Computed values

Ir5SbSc2 (Pbam), Ir-193 Mossbauer data by r²SCAN -> average isomer shift relative to Ir metal 0.08 mm/s
hexagonal lanthanum oxide, point defect C_La by PBE0 (remark: C_La(-3) can rearrange into a lower defect; C_La can rearrange into a lower defect; the host may rearrange around C_La(-3)) -> transition level (+1/−3) above Ev 4.42 eV
Sr2Rh4ZnSn3 (P-4m2) by r²SCAN -> CIELAB lightness L* 79, redness (a*) 1, yellowness (b*) 2, colour coordinate C* (CIELAB) 2
MgS4Zn3 (120) surface (Pmn21) by r²SCAN -> E_surf 0.52 J m-2